Computed values

| compound | space group | theory | electronic heat capacity coefficient calculated with r2SCAN, after any correction for spin-orbit interaction [mJ/(mol K²)] |
|---|---|---|---|
| Nb4GaC3 | P6_3/mmc, no. 194 | r2SCAN with the coupling to phonons | 7.55 |